Calculated properties

r²SCAN+rVV10 predicts that Pb2Cs2SeS2 in C2/m has an enthalpy of formation of -0.95 eV/atom.
DFT (r2SCAN) gives BeOsKH7 in C2 an enthalpy of formation of -0.19 eV/atom.
DFT (r2SCAN) gives Cu2Gd4O in I4/mmm an enthalpy of formation of -0.91 eV/atom.
DFT (r2SCAN) predicts that SrSn2Sb2As4 in P-3m1 has an enthalpy of formation of -0.34 eV/atom.
DFT (r2SCAN) gives Cu2MgCe in P63/mmc an enthalpy of formation of -0.11 eV/atom.
r²SCAN+U+rVV10 gives SnCoF4 in P21/c an enthalpy of formation of -2.38 eV/atom.
DFT (r2SCAN) gives MoGaCuO5 in Pbca an enthalpy of formation of -1.76 eV/atom.
DFT (r2SCAN) predicts that Pb2SnP2Se6 in P3 has an enthalpy of formation of -0.32 eV/atom.